Simulation summary

1. α-iron: r²SCAN mean linear thermal expansion coefficient at room temperature within the full quasi-harmonic approximation (r2SCAN) 12.6 ppm/°C, r²SCAN fraction of the positive part of CTE(300 K) compensated by modes with γ$_i$ < 0 0.00 %; vs experiment: linear thermal expansion coefficient 11.8 10⁻⁶/K (bcc, 293 to 313 K)